At the a hydrogen-like model (on r2SCAN's band mass) level, interstitial H in CaSnO3 (Pnma) (remark: a hydrogen-like estimate) shows a donor CTL below the CB minimum of 0.02 eV and a deepest defect energy level (above the VBM or below the CBM, whichever is closer) of 0.02 eV.
According to r2SCAN+rVV10, against HSE06's band edges, a Tl dopant on a Cd site in Cd7Te8Zn (F-43m, No. 216) has a donor CTL below the CB minimum of 0.61 eV, a deepest defect energy level (above the VBM or below the CBM, whichever is closer) of 0.61 eV, a defect PL peak position of 0.73 eV and a defect capture barrier Eb (classical) of 0.49 eV.
At the r2SCAN, against HSE06's band edges level, a Ta dopant on a Mo site in Mo4O15Y2 (P2_1/c, No. 14) shows a donor CTL below the CB minimum of 3.06 eV, an acceptor charge transition level referenced to the VBM of 1.73 eV and a deepest defect energy level (above the VBM or below the CBM, whichever is closer) of 1.73 eV.
According to r2SCAN, against HSE06's band edges, a Pd dopant on a Si site in Cu2S2SiTe2Zn (C2, No. 5) has a donor CTL below the CB minimum of 1.22 eV.
At the r2SCAN, against HSE06's band edges level, a N dopant on an O site in KNa2O4V (I-42m, No. 121) shows a donor CTL below the CB minimum of 4.26 eV, a deepest defect energy level (above the VBM or below the CBM, whichever is closer) of 2.68 eV, an acceptor charge transition level referenced to the VBM of 2.87 eV and a defect capture barrier Eb (classical) of 0.81 eV.
According to a hydrogen-like model (on r2SCAN+rVV10's band mass), Na in an interstitial position in AlIn7Sb8 (F-43m, No. 216) (remark: a hydrogen-like estimate) has a donor CTL below the CB minimum of 0.00 eV and a deepest defect energy level (above the VBM or below the CBM, whichever is closer) of 0.00 eV.
According to r2SCAN, against HSE06's band edges, a Sb dopant on a Si site in As4HgMgSi2 (I-4, No. 82) has a donor CTL below the CB minimum of 0.10 eV and a deepest defect energy level (above the VBM or below the CBM, whichever is closer) of 0.10 eV.
At the r2SCAN+rVV10, against HSE06's band edges level, interstitial Cl in MgCd3Te4 (P-43m) shows a donor CTL below the CB minimum of 1.28 eV, an acceptor charge transition level referenced to the VBM of 0.71 eV and a deepest defect energy level (above the VBM or below the CBM, whichever is closer) of 0.71 eV.